Computed values

cubic In4TeN3 (No. 221) by PBEsol (remark: doubtful: the cell and its end members may not have kept one structure) => ΔE_mix vs. Fm-3m InTe and Fm-3m InN 767.4 meV/atom